orthorhombic CaLaPt$_{2}$ (Amm2) by r2SCAN → volume of the conventional unit cell (8 atoms) 192.2 Å³
cubic MgTiIrAl (F$\bar{4}$3m) by PET-OMAD-S (machine-learned potential) → volume of the conventional unit cell (Z = 4) 239.4 Å³
trigonal SrYZn$_{2}$Ga$_{2}$ (P$\bar{3}$m1) by r2SCAN → volume of the conventional unit cell (6 atoms) 134.3 Å³
rhombohedral Cu$_{2}$ZrWO$_{6}$ (R$\bar{3}$) by PET-MAD-S 1.6 (machine-learned potential) → volume of the conventional unit cell (hexagonal axes) 336.1 Å³, number of atoms in the cell 30, volume per atom 11.20 Å³
trigonal K$_{3}$NaSe$_{2}$O$_{6}$ (P$\bar{3}$) by MS2 → volume of the conventional unit cell 207.9 Å³, number of formula units Z 1
rhombohedral H$_{3}$SI (R3m) by r2SCAN+D4 → volume of the conventional unit cell (hexagonal axes, Z = 3) 267.8 Å³
tetragonal Cd$_{3}$SeTe$_{2}$ (I$\bar{4}$m2) by PBEsol → volume of the conventional unit cell (Z = 2) 381.9 Å³
Sr3ZrTi2O9 (P-3m1) by rigid-ion Morse (force field) → volume of the conventional unit cell (Z = 1) 191.9 Å³